Computed values

Q: What does PET-OMAD-S (machine-learned potential) give for Pd₆MoMg (space group P4/mmm)?
A: The enthalpy of formation is -0.32 eV atom⁻¹.

Q: What does r2SCAN give for VMnMgS₄ (space group Imm2)?
A: The enthalpy of formation is -1.20 eV atom⁻¹.

Task: estimate the HSE06 result for ordered InP₀.₁₂₅As₀.₆₂₅Sb₀.₂₅ (space group R3m) (remark: doubtful: it includes the strain energy of another functional's geometry).
Answer: enthalpy of formation -0.30 eV atom⁻¹

Task: estimate the PBEsol result for BeCsBr₃ (space group Cmc2₁).
Answer: enthalpy of formation -1.52 eV atom⁻¹